Simulation summary

At the r²SCAN level, CuAlGeSe4 [I-4] shows a frequency of the strongest IR mode of 360 cm-1, an integrated molar absorption coefficient of the strongest IR band of 504 km/mol, a total infrared intensity of 1505 km/mol and a highest infrared-active longitudinal optical mode frequency of 374 cm-1.

At the r2SCAN+rVV10 and r2SCAN level, TeOF2 [P21] shows a frequency of the strongest IR mode of 674 cm-1, an integrated molar absorption coefficient of the strongest IR band of 404 km/mol, a total infrared intensity of 2198 km/mol and a highest infrared-active longitudinal optical mode frequency of 819 cm-1.

At the r2SCAN+U+rVV10 and HSE06 level, C10H6CuN4NiS4 [P42/mmc] shows a frequency of the strongest IR mode of 1194 cm-1, an integrated molar absorption coefficient of the strongest IR band of 1995 km/mol, a total infrared intensity of 4701 km/mol and a highest infrared-active longitudinal optical mode frequency of 3382 cm-1.

At the r²SCAN level, K2TiHF7 [P21/m] shows a frequency of the strongest IR mode of 3262 cm-1, an integrated molar absorption coefficient of the strongest IR band of 1872 km/mol, a total infrared intensity of 5047 km/mol and a highest infrared-active longitudinal optical mode frequency of 3305 cm-1.

At the r²SCAN level, Na5Er4Si4O16F [I-4] shows a frequency of the strongest IR mode of 936 cm-1, an integrated molar absorption coefficient of the strongest IR band of 2845 km/mol, a total infrared intensity of 17299 km/mol and a highest infrared-active longitudinal optical mode frequency of 1041 cm-1.

According to r²SCAN, LiTbSe2 [R-3m] has a frequency of the strongest IR mode of 148 cm-1, an integrated molar absorption coefficient of the strongest IR band of 880 km/mol, a total infrared intensity of 1615 km/mol and a highest infrared-active longitudinal optical mode frequency of 311 cm-1.

At the r²SCAN level, YN [P63/mmc] shows a frequency of the strongest IR mode of 433 cm-1, an integrated molar absorption coefficient of the strongest IR band of 1565 km/mol, a total infrared intensity of 2921 km/mol and a highest infrared-active longitudinal optical mode frequency of 619 cm-1.

According to r²SCAN, Ba3ZrSn2O9 [P-3m1] has a frequency of the strongest IR mode of 253 cm-1, an integrated molar absorption coefficient of the strongest IR band of 5056 km/mol, a total infrared intensity of 14334 km/mol and a highest infrared-active longitudinal optical mode frequency of 739 cm-1.

According to r²SCAN, orthorhombic Cu8GeS6 has a frequency of the strongest IR mode of 417 cm-1, an integrated molar absorption coefficient of the strongest IR band of 291 km/mol, a total infrared intensity of 2394 km/mol and a highest infrared-active longitudinal optical mode frequency of 460 cm-1.

At the r²SCAN level, AlNbO4 [Pbcn] shows a frequency of the strongest IR mode of 112 cm-1, an integrated molar absorption coefficient of the strongest IR band of 1324 km/mol, a total infrared intensity of 9762 km/mol and a highest infrared-active longitudinal optical mode frequency of 859 cm-1.

According to r²SCAN, Na2S2O7 [P-1] has a frequency of the strongest IR mode of 545 cm-1, an integrated molar absorption coefficient of the strongest IR band of 890 km/mol, a total infrared intensity of 4849 km/mol and a highest infrared-active longitudinal optical mode frequency of 1348 cm-1.

According to r2SCAN+rVV10 and r2SCAN, BaSrSiS4 [P21/m] has a frequency of the strongest IR mode of 528 cm-1, an integrated molar absorption coefficient of the strongest IR band of 560 km/mol, a total infrared intensity of 2486 km/mol and a highest infrared-active longitudinal optical mode frequency of 575 cm-1.